| Compound | Symmetry | Functional | Result |
|---|---|---|---|
| Mg1 O6 Sn3 Zn2 | P3m1 | rVV10 | unit cell volume 192.4 Å³; number of atoms in the cell 12 |
| Ga1 Ge1 Mg4 Pt2 | P-6m2 | DFT-PBEsol | unit cell volume 140.3 Å³; number of formula units Z 1; volume per atom 17.54 Å³ |